Calculated properties

Calculations on AlSbO3 (R-3) with r2SCAN+rVV10 yield an energy of formation of -2.41 eV per atom.